Simulation summary

[r2SCAN] Sr2Au4In2Al (I4/mmm, tetragonal): formation energy = -0.57 eV/atom
[r2SCAN] Sc5Co4Ru (P4/mmm, tetragonal): nearest neighbours (Sc–Co) = 2.70 Å, nearest neighbours (Sc–Ru) = 2.74 Å
[r2SCAN] K2Na2CeO4 (C2/m, monoclinic): electron mass (along b) = 12 m_e
[r2SCAN] Ba2MgAl7 (P-4m2): quadrupole coupling size (Mg) = 6.07 MHz, highest NQR line (Mg) = 1.82 MHz